{"compound": "orthorhombic MgGe2O3", "space_group": "No. 62", "method": "strained cells' levels (r2SCAN, without spin-orbit coupling)", "valence-band deformation potential [eV]": 2.1}
{"compound": "trigonal Ti3HfC2As2", "space_group": "No. 156", "method": "r²SCAN", "worst-axis ρ0λ [×10⁻¹⁶ Ω m²]": 13.1}
{"compound": "tetragonal AuAg6Pd2", "space_group": "No. 136", "method": "r²SCAN", "mean Bader charge on palladium atoms [e]": -0.16, "mean Bader charge on silver atoms [e]": 0.10, "mean Bader charge on gold atoms [e]": -0.27}
{"compound": "cubic ScB3H12", "space_group": "No. 226", "method": "r²SCAN", "⟨V_Bader⟩(Sc) [Å^3]": 9.4, "⟨V_Bader⟩(B) [Å^3]": 3.2, "⟨V_Bader⟩(H) [Å^3]": 8.7}
{"compound": "C6H9N2O5P", "space_group": "Cc", "method": "r2SCAN+rVV10 shifted to the HSE06 gap", "n(589 nm) at 52° from c": 1.52, "refractive index for 589 nm light polarised parallel to the b-axis": 1.74, "refractive index at 589 nm in a direction 36° from the a axis": 1.78}
{"compound": "monoclinic Sb2AsSe2", "space_group": "No. 12", "method": "HSE06+D3", "calculated minimum direct band gap [eV]": 0.529}
{"compound": "hexagonal AuRb3F8", "space_group": "No. 186", "method": "r²SCAN", "ΔE_hull [meV/atom]": 30, "cohesion energy [eV per atom]": 3.12, "crystal density [g cm⁻³]": 4.61, "formation energy with SOC [eV per atom]": -2.087}
{"compound": "Au(001)–diamond-type C(001) interface", "experimental value": "Au on C (diamond): work of adhesion 0.12 J/m² (liquid metal, contact angle)", "method": "r2SCAN+rVV10", "remark": "this method failed its lab check", "work of separation [J/m2]": 2.37, "effective work of adhesion min(W_sep, 2γ_metal) [J/m2]": 2.37}
{"compound": "orthorhombic Ga5P3Te3", "space_group": "No. 25", "method": "r2SCAN+rVV10", "modulus of rigidity [GPa]": 37.4, "Young's modulus E [GPa]": 92.7, "Poisson's coefficient ν": 0.24, "crystal density [g cm⁻³]": 5.08, "hydrostatic bulk modulus [GPa]": 59.0, "universal anisotropy": 0.59}
{"compound": "trigonal CrTl2F6", "space_group": "No. 164", "method": "r2SCAN+U", "minimum Cr–F interatomic distance [Å]": 1.83, "minimum Tl–F interatomic distance [Å]": 2.96}
{"compound": "amorphous Si0.63Ca0.37O0.81N0.54", "method": "r2SCAN+rVV10", "remark": "a learned potential made the glass; this method failed its lab check; its conductivities tend to be low", "AF thermal conductivity at 600 K [W/mK]": 1.07}
{"compound": "monoclinic InMnCuSe3", "space_group": "No. 8", "method": "HSE06", "calculated E_gap [eV]": 1.32}
{"compound": "trigonal MoTa2", "space_group": "No. 164", "method": "rev-vdW-DF2", "calculated E_gap [eV]": 0.00}
{"compound": "Ba2Pd6GaP", "space_group": "R-3m", "method": "r²SCAN", "remark": "metallic, and in good metals electrons carry most of the heat", "B/G": 3.67, "longitudinal sound velocity [km/s]": 3.97, "shear wave velocity [km/s]": 1.78, "average sound velocity [km/s]": 2.01, "θD [K]": 216, "minimum lattice thermal conductivity [W/mK]": 0.55}
{"compound": "trigonal AsSeCl", "space_group": "No. 156", "system": "P = 1 GPa", "method": "PET-MAD-S 1.6+D3(BJ) (machine-learned potential)", "min. optical phonon freq. at Γ (imag. as negative) [1/cm]": 104.2}
{"compound": "rhombohedral PuPm3Na4S8", "space_group": "No. 166", "method": "r²SCAN", "E_form [eV per atom]": -2.06}
{"compound": "Sc2Ni21B6", "space_group": "Fm-3m", "method": "r²SCAN", "bulk modulus B [GPa]": 230}
{"compound": "Immm RbO(001) on I4/mmm Bi2O2Se(103)", "method": "r2SCAN+rVV10 with HSE06 band edges", "valence band discontinuity ΔEv (positive if higher in RbO) [eV]": 0.70}
{"compound": "tetragonal TiPd2Sb", "space_group": "No. 123", "method": "r²SCAN", "second-order elastic constant C11 [GPa]": 209, "second-order elastic constant C12 [GPa]": 139, "second-order elastic constant C13 [GPa]": 113, "second-order elastic constant C33 [GPa]": 248, "second-order elastic constant C44 [GPa]": 40.9, "second-order elastic constant C66 [GPa]": 84.2}
{"compound": "orthorhombic LaOS", "space_group": "No. 64", "system": "F substitutional on O (FO), under the most favorable growth conditions for the defect", "method": "r2SCAN with HSE06 band edges", "remark": "further charges may be stable", "formation energy (charge +1, Fermi level at VBM) [eV]": -0.06}
{"compound": "monoclinic UCr2Tl3Te6", "space_group": "No. 12", "method": "r2SCAN+rVV10", "⟨V_Bader⟩(Tl) [Å^3]": 31.2, "⟨V_Bader⟩(Cr) [Å^3]": 13.3, "⟨V_Bader⟩(U) [Å^3]": 23.1, "⟨V_Bader⟩(Te) [Å^3]": 37.2}
{"compound": "cubic PtRhMg2", "space_group": "No. 225", "method": "r²SCAN", "ε″ (interband, 3 eV)": 9.7, "ε″ (interband, 5 eV)": 5.6}
{"compound": "tetragonal RuV2", "space_group": "No. 123", "method": "SevenNet-l3i5 (machine-learned potential)", "min. optical phonon freq. at Γ (imag. as negative) [1/cm]": -191.5}
{"compound": "hexagonal Co12Zr2As7", "space_group": "No. 174", "method": "r²SCAN", "total magnetic moment per atom [μB per atom]": 0.53}
{"compound": "monoclinic Ga3Rh2Sr2", "space_group": "No. 12", "method": "r²SCAN", "second-order elastic constant C11 [GPa]": 97.0, "second-order elastic constant C12 [GPa]": 46.7, "second-order elastic constant C13 [GPa]": 41.7, "second-order elastic constant C22 [GPa]": 135, "second-order elastic constant C23 [GPa]": 76.1, "second-order elastic constant C33 [GPa]": 122}
{"compound": "tetragonal VNb2O3", "space_group": "No. 99", "system": "double counting: following, bands: r2scan, kelvin: 600", "method": "r2SCAN+DMFT at 600 K", "smaller of the magnetic-ion shares of the valence and conduction band edge states in DMFT, taken as 0 when no gap exists or a wide band sets it [%]": 0.00}
{"compound": "La2SnS5", "space_group": "Pbam", "method": "r2SCAN shifted to the HSE06 gap", "index of refraction along a at a wavelength of 589 nm": 3.09, "refractive index for 589 nm light polarised parallel to the b-axis": 3.02, "c-axis refractive index at 589 nm": 3.01}
{"compound": "monoclinic HgMg2Te3", "space_group": "No. 9", "system": "Ni substitutional on Mg (NiMg), position 4a, x/a = 0, y/b = 0.08, z/c = 0", "method": "r2SCAN+rVV10 with HSE06 band edges", "(+/0) thermodynamic transition level above the valence band edge [eV]": 0.25, "donor ionization energy (+/0) [eV]": 1.83, "acceptor ionization energy (0/-) [eV]": 1.38, "(0/-) thermodynamic transition level below the conduction band edge [eV]": 0.69}
{"compound": "orthorhombic Ni2MgCa2", "space_group": "No. 71", "method": "r²SCAN", "second-order elastic constant C44 [GPa]": 21.1, "second-order elastic constant C55 [GPa]": 33.9, "second-order elastic constant C66 [GPa]": 34.0}
{"compound": "hexagonal InTi2C", "space_group": "No. 194", "method": "HSE06+SOC", "thermopower of the undoped material at 900 K assuming DOS-proportional scattering [μV K⁻¹]": 12}
{"compound": "pyrochlore yttrium ruthenate", "method": "r²SCAN", "crystal density [g cm⁻³]": 6.25, "signed distance to the hull of all other phases (positive above) [meV/atom]": -19, "cohesion energy [eV per atom]": 6.16}
{"compound": "triclinic Fe3F8·2H2O", "space_group": "No. 2", "method": "r2SCAN+U and HSE06", "highest polar LO phonon frequency [1/cm]": 3674}